Compound; System; Functional; κL [W/mK]; Lattice thermal conductivity κl in the absence of isotopic disorder [W/mK]; κL at 100 nm grain size [W/mK]; Lattice thermal diffusivity (D_lat) [mm²/s]; CV [MJ/(m³ K)]; Heat-capacity-weighted anharmonic phonon linewidth as a percentage of frequency
GdAlO3 perovskite; at 300 kelvin; r2SCAN meta-GGA; 9.9; 9.9; 5.7; 3.4; 2.94; 1.8
alpha-B6O; at 300 kelvin; r2SCAN meta-GGA; 250; 280; 51; 110; 2.31; 0.12